DFT results

Ga2ZrI6 (No. 148); r2SCAN+D4; interlayer sliding barrier 1.53 meV/Å^2; energy barrier for interlayer sliding at the more resistant gap if two exist 1.53 meV/Å^2